Computed values

Crystal & Space group & Method & Result \\
\hline
SrCdSe$_{2}$O$_{6}$ & P2$_{1}$/c & r²SCAN + spin-orbit coupling & spin splitting ΔE$_{VB}$ 0.00 meV; linear spin-splitting coefficient for holes 0.00 eV Å; conduction band spin-splitting energy 0.00 meV; spin-splitting parameter α of the conduction band 0.00 eV Å \\
Al$_{3}$CuP$_{2}$Se$_{2}$ & P$\bar{4}$m2 & r²SCAN + spin-orbit coupling & spin splitting ΔE$_{VB}$ 1 meV; linear spin-splitting coefficient for holes 0.08 eV Å; conduction band spin-splitting energy 0.00 meV \\
Al$_{4}$Na$_{3}$KSi$_{4}$O$_{16}$ & P6$_{3}$ & r²SCAN + spin-orbit coupling & spin splitting ΔE$_{VB}$ 0.00 meV; conduction band spin-splitting energy 0.00 meV \\
Ba$_{5}$As$_{2}$OS & Cmc2$_{1}$ & r²SCAN + spin-orbit coupling & spin splitting ΔE$_{VB}$ 0.00 meV; linear spin-splitting coefficient for holes 0.24 eV Å; conduction band spin-splitting energy 0.00 meV \\
BiTaF8 & P21/m & r²SCAN + spin-orbit coupling & spin splitting ΔE$_{VB}$ 0.00 meV; linear spin-splitting coefficient for holes 0.00 eV Å; conduction band spin-splitting energy 0.00 meV; spin-splitting parameter α of the conduction band 0.00 eV Å \\
KSbI$_{4}$ & C2/m & r²SCAN + spin-orbit coupling & spin splitting ΔE$_{VB}$ 0.00 meV; linear spin-splitting coefficient for holes 0.00 eV Å; conduction band spin-splitting energy 0.00 meV; spin-splitting parameter α of the conduction band 0.00 eV Å \\
C14H10N2O2 & P-1 & r²SCAN + spin-orbit coupling & spin splitting ΔE$_{VB}$ 0.00 meV; linear spin-splitting coefficient for holes 0.00 eV Å; conduction band spin-splitting energy 0.00 meV; spin-splitting parameter α of the conduction band 0.00 eV Å \\
C10H14Cl4 & P21 & r²SCAN + spin-orbit coupling & spin splitting ΔE$_{VB}$ 0.00 meV; conduction band spin-splitting energy 0.00 meV \\
SbF3 & C2/m & r²SCAN + spin-orbit coupling & spin splitting ΔE$_{VB}$ 0.00 meV; linear spin-splitting coefficient for holes 0.00 eV Å; conduction band spin-splitting energy 0.00 meV; spin-splitting parameter α of the conduction band 0.00 eV Å \\
LaSrKBr$_{6}$ & P$\bar{3}$1c & r²SCAN + spin-orbit coupling & spin splitting ΔE$_{VB}$ 0.00 meV; linear spin-splitting coefficient for holes 0.00 eV Å; conduction band spin-splitting energy 0.00 meV; spin-splitting parameter α of the conduction band 0.00 eV Å \\
BaAs2 & P21/c & r²SCAN + spin-orbit coupling & spin splitting ΔE$_{VB}$ 0.00 meV; linear spin-splitting coefficient for holes 0.00 eV Å; conduction band spin-splitting energy 0.00 meV; spin-splitting parameter α of the conduction band 0.00 eV Å \\
AcRbS$_4$Si & P2$_1$/m, No. 11 & r²SCAN + spin-orbit coupling & spin splitting ΔE$_{VB}$ 0.00 meV; linear spin-splitting coefficient for holes 0.00 eV Å; conduction band spin-splitting energy 0.00 meV; spin-splitting parameter α of the conduction band 0.00 eV Å \\
InMgYSe$_{3}$ & Cmcm & r²SCAN + spin-orbit coupling & spin splitting ΔE$_{VB}$ 0.00 meV; linear spin-splitting coefficient for holes 0.00 eV Å; conduction band spin-splitting energy 0.00 meV; spin-splitting parameter α of the conduction band 0.00 eV Å \\
RbSbTe$_{2}$ & R$\bar{3}$m & r²SCAN + spin-orbit coupling & spin splitting ΔE$_{VB}$ 0.00 meV; linear spin-splitting coefficient for holes 0.00 eV Å; conduction band spin-splitting energy 0.00 meV; spin-splitting parameter α of the conduction band 0.00 eV Å \\
C46H26Cl6 & P-1 & r²SCAN + spin-orbit coupling & spin splitting ΔE$_{VB}$ 0.00 meV; linear spin-splitting coefficient for holes 0.00 eV Å; conduction band spin-splitting energy 0.00 meV; spin-splitting parameter α of the conduction band 0.00 eV Å \\
CdP2O6 & C2/c & r²SCAN + spin-orbit coupling & spin splitting ΔE$_{VB}$ 0.00 meV; linear spin-splitting coefficient for holes 0.00 eV Å; conduction band spin-splitting energy 0.00 meV; spin-splitting parameter α of the conduction band 0.00 eV Å \\
CaMg$_{5}$(CO$_{3}$)(PO$_{4}$)$_{3}$(OH) & P$\bar{1}$ & r²SCAN + spin-orbit coupling & spin splitting ΔE$_{VB}$ 0.00 meV; linear spin-splitting coefficient for holes 0.00 eV Å; conduction band spin-splitting energy 0.00 meV; spin-splitting parameter α of the conduction band 0.00 eV Å \\
HgBaKAs & F$\bar{4}$3m & r²SCAN + spin-orbit coupling & spin splitting ΔE$_{VB}$ 6 meV; linear spin-splitting coefficient for holes 0.23 eV Å; conduction band spin-splitting energy 9 meV \\
TiGaF$_{5}$ & C2/c & r²SCAN + spin-orbit coupling & spin splitting ΔE$_{VB}$ 0.00 meV; linear spin-splitting coefficient for holes 0.00 eV Å; conduction band spin-splitting energy 0.00 meV; spin-splitting parameter α of the conduction band 0.00 eV Å \\
SrSnO3 & R-3 & r²SCAN + spin-orbit coupling & spin splitting ΔE$_{VB}$ 0.00 meV; linear spin-splitting coefficient for holes 0.00 eV Å; conduction band spin-splitting energy 0.00 meV; spin-splitting parameter α of the conduction band 0.00 eV Å \\
C$_{18}$H$_{16}$Br$_{2}$N$_{4}$ & P2$_{1}$/c & r²SCAN + spin-orbit coupling & spin splitting ΔE$_{VB}$ 0.00 meV; linear spin-splitting coefficient for holes 0.00 eV Å; conduction band spin-splitting energy 0.00 meV; spin-splitting parameter α of the conduction band 0.00 eV Å \\
C$_{3}$H$_{7}$NS & P2$_{1}$2$_{1}$2$_{1}$ & r²SCAN + spin-orbit coupling & spin splitting ΔE$_{VB}$ 0.00 meV; conduction band spin-splitting energy 1 meV \\
Rb3Bi2InS6 & C2/m & r²SCAN + spin-orbit coupling & spin splitting ΔE$_{VB}$ 0.00 meV; linear spin-splitting coefficient for holes 0.00 eV Å; conduction band spin-splitting energy 0.00 meV; spin-splitting parameter α of the conduction band 0.00 eV Å \\
SnCoTiLi & F$\bar{4}$3m & r²SCAN + spin-orbit coupling & spin splitting ΔE$_{VB}$ 0.00 meV; conduction band spin-splitting energy 5 meV; spin-splitting parameter α of the conduction band 0.07 eV Å \\
MgRb$_{2}$BrCl$_{3}$ & Immm & r²SCAN + spin-orbit coupling & spin splitting ΔE$_{VB}$ 0.00 meV; linear spin-splitting coefficient for holes 0.00 eV Å; conduction band spin-splitting energy 0.00 meV; spin-splitting parameter α of the conduction band 0.00 eV Å \\
Cs2AgScF6 & Fm-3m & r²SCAN + spin-orbit coupling & spin splitting ΔE$_{VB}$ 0.00 meV; linear spin-splitting coefficient for holes 0.00 eV Å; conduction band spin-splitting energy 0.00 meV; spin-splitting parameter α of the conduction band 0.00 eV Å \\
Be$_{2}$La$_{2}$SiO$_{7}$ & P$\bar{4}$2$_{1}$m & r²SCAN + spin-orbit coupling & spin splitting ΔE$_{VB}$ 0.00 meV; conduction band spin-splitting energy 13 meV \\
HgNaCl$_{3}$ & Pnma & r²SCAN + spin-orbit coupling & spin splitting ΔE$_{VB}$ 0.00 meV; linear spin-splitting coefficient for holes 0.00 eV Å; conduction band spin-splitting energy 0.00 meV; spin-splitting parameter α of the conduction band 0.00 eV Å \\
GaNa$_{3}$K$_{6}$P$_{4}$ & P6$_{3}$/mmc & r²SCAN + spin-orbit coupling & spin splitting ΔE$_{VB}$ 0.00 meV; linear spin-splitting coefficient for holes 0.00 eV Å; conduction band spin-splitting energy 0.00 meV; spin-splitting parameter α of the conduction band 0.00 eV Å \\
TiZrS$_{4}$ & C2/m & r²SCAN + spin-orbit coupling & spin splitting ΔE$_{VB}$ 0.00 meV; linear spin-splitting coefficient for holes 0.00 eV Å; conduction band spin-splitting energy 0.00 meV; spin-splitting parameter α of the conduction band 0.00 eV Å \\
C$_{42}$H$_{18}$F$_{8}$O$_{4}$ & P$\bar{1}$ & r²SCAN + spin-orbit coupling & spin splitting ΔE$_{VB}$ 0.00 meV; linear spin-splitting coefficient for holes 0.00 eV Å; conduction band spin-splitting energy 0.00 meV; spin-splitting parameter α of the conduction band 0.00 eV Å \\
V$_{2}$NaKO$_{6}$ & C2/c & r²SCAN + spin-orbit coupling & spin splitting ΔE$_{VB}$ 0.00 meV; linear spin-splitting coefficient for holes 0.00 eV Å; conduction band spin-splitting energy 0.00 meV; spin-splitting parameter α of the conduction band 0.00 eV Å \\